First-principles data

PbZn3Se2Te2 (Pm, No. 6) | PET-OMat-S (machine-learned potential) | cell volume (8 atoms) 236.9 Å³
Sc2Zn (I4/mmm) | GGA-PBEsol | cell volume 120.7 Å³ | number of formula units Z 2
double perovskite Sr2YSbO6 | r²SCAN | conventional cell volume (Z = 2) 281.2 Å³
SrCa3Zr4O12 (P-42m) | r²SCAN | unit cell volume 268.0 Å³ | number of formula units Z 1